NiPd3V2 [Pmm2]
functional: DFT-r2SCAN
worst-axis ρ0λ: 24.1 ×10⁻¹⁶ Ω m²

MgPt2 [C2/m]
functional: DFT-r2SCAN
worst-axis ρ0λ: 17.3 ×10⁻¹⁶ Ω m²

CeGe3Os [I4mm]
functional: DFT-r2SCAN
worst-axis ρ0λ: 26.5 ×10⁻¹⁶ Ω m²

InMg2Rh3 [Cmmm]
functional: DFT-r2SCAN
worst-axis ρ0λ: 11.7 ×10⁻¹⁶ Ω m²

Fe3GaSc2 [R-3m]
functional: DFT-r2SCAN
worst-axis ρ0λ: 25.4 ×10⁻¹⁶ Ω m²

InNbPt6 [P4/mmm]
functional: DFT-r2SCAN
worst-axis ρ0λ: 72.7 ×10⁻¹⁶ Ω m²

SrCaPt2Sn4 [Amm2]
functional: DFT-r2SCAN
worst-axis ρ0λ: 22.5 ×10⁻¹⁶ Ω m²

CP3S4Sc8 [R-3m]
functional: DFT-r2SCAN
worst-axis ρ0λ: 19.9 ×10⁻¹⁶ Ω m²

Tb2CoGe2 [C2/m]
functional: DFT-r2SCAN
worst-axis ρ0λ: 42.3 ×10⁻¹⁶ Ω m²

GaZr2 [P-62m]
functional: DFT-r2SCAN
worst-axis ρ0λ: 47.7 ×10⁻¹⁶ Ω m²

AgCLa [C2/m]
functional: DFT-r2SCAN
worst-axis ρ0λ: 37.5 ×10⁻¹⁶ Ω m²

Cu4Ge2Sc3 [P-62m]
functional: DFT-r2SCAN
worst-axis ρ0λ: 20.3 ×10⁻¹⁶ Ω m²

V2Mo2Cr [Cmcm]
functional: DFT-r2SCAN
worst-axis ρ0λ: 16.3 ×10⁻¹⁶ Ω m²
transport spin polarization: -7 %

Al3Hf3Ti2 [P63/mcm]
functional: DFT-r2SCAN
worst-axis ρ0λ: 24.3 ×10⁻¹⁶ Ω m²

Bi2LaO4Se [P4/mmm]
functional: DFT-r2SCAN
worst-axis ρ0λ: 179 ×10⁻¹⁶ Ω m²
transport spin polarization: -100 %

Y2Pd5Pt5 [Pmmm]
functional: DFT-r2SCAN
worst-axis ρ0λ: 16.8 ×10⁻¹⁶ Ω m²

In3Pt12Sb [P4/mmm]
functional: DFT-r2SCAN
worst-axis ρ0λ: 40.6 ×10⁻¹⁶ Ω m²

Bi2La7N2Sb [I4/mmm]
functional: r2SCAN+rVV10
worst-axis ρ0λ: 101 ×10⁻¹⁶ Ω m²

BaIrPd2Ga4 [R-3m]
functional: DFT-r2SCAN
worst-axis ρ0λ: 35.5 ×10⁻¹⁶ Ω m²

ScTe [P-6m2]
functional: r2SCAN+rVV10
worst-axis ρ0λ: 41.6 ×10⁻¹⁶ Ω m²
transport spin polarization: -5 %

Cu5Zn [P-62m]
functional: DFT-r2SCAN
worst-axis ρ0λ: 7.91 ×10⁻¹⁶ Ω m²

monoclinic C5V6 [C2/m]
functional: DFT-r2SCAN
worst-axis ρ0λ: 15.6 ×10⁻¹⁶ Ω m²

CrEuO3 [Pnma]
functional: r2SCAN+U
worst-axis ρ0λ: 186 ×10⁻¹⁶ Ω m²
transport spin polarization: 90 %

CLa6O5 [C2/m]
functional: DFT-r2SCAN
worst-axis ρ0λ: 15.8 ×10⁻¹⁶ Ω m²